r²SCAN+rVV10 run on Pb₁₅CuS₄₈ (space group Cm) (remark: the magnetic order is undecided) finished: total magnetic moment = 1.00 μB per formula unit
r²SCAN run on scheelite-type UGeO₄ (remark: other calculations of this phase find no net moment) finished: total magnetic moment = 2.00 μB per formula unit